SnC2O4 (C2/c, no. 15) by rev-vdW-DF2 (remark: doubtful: it includes the strain energy of another functional's geometry) -> formation energy -1.30 eV/atom
CsTlCuCl6 (C2, no. 5) by r2SCAN+rVV10 shifted to the HSE06 gap -> onset of direct absorption at 1 per μm 3.33 eV, calculated onset above band gap 0.39 eV, onset of direct absorption at 10 per μm 4.30 eV, direct absorption at 589 nm 0.00 per μm, efficiency of an ideal solar cell 0.5 μm thick by direct absorption 0.8 %